When Ge3TiO8 [Pmmm] is calculated with rigid-ion Morse (force field), the unit cell volume (12 atoms) is 115.9 Å³ and the volume per atom is 9.661 Å³.
When CsNa2HgF6 [C2/m] is calculated with r²SCAN, the unit cell volume (Z = 2) is 318.0 Å³.
When Zr3CoAu5Al3 [Imm2] is calculated with PET-OMat-S (machine-learned potential), the unit cell volume (Z = 2) is 422.9 Å³ and the volume per atom is 17.62 Å³.
We ran r2SCAN+rVV10 on Rb8Sb2S [Immm] and found that its unit cell volume is 919.8 Å³ and its number of formula units Z is 2.
When half-Heusler AuMnSb is calculated with r²SCAN (remark: not the ground state), the unit cell volume is 265.2 Å³ and the number of formula units Z is 4.
We ran BEEF-vdW on Nb2GaAl3 [R-3m] and found that its unit cell volume (hexagonal axes, 18 atoms) is 285.1 Å³.
When MgCd3SeTe3 [Amm2] is calculated with MN15, the unit cell volume is 521.5 Å³ and the number of formula units Z is 2.
We ran r2SCAN+rVV10 on AgGaBr4 [I41/a] and found that its unit cell volume is 727.7 Å³ and its number of formula units Z is 4.
We ran vdW-DF-cx on Sc2InAlN4 [P4/mmm] and found that its unit cell volume is 89.22 Å³, its number of atoms in the cell is 8 and its volume per atom is 11.15 Å³.
When Pd4Sb4Te3Se [R3] is calculated with PBEsol, the unit cell volume (hexagonal axes) is 816.6 Å³ and the number of formula units Z is 3.
When PbCaF4 [I41/amd] is calculated with r2SCANh, the unit cell volume is 366.2 Å³, the number of atoms in the cell is 24 and the volume per atom is 15.26 Å³.
We ran r²SCAN on ZrNbSn [I4/mmm] and found that its unit cell volume (12 atoms) is 255.0 Å³ and its volume per atom is 21.25 Å³.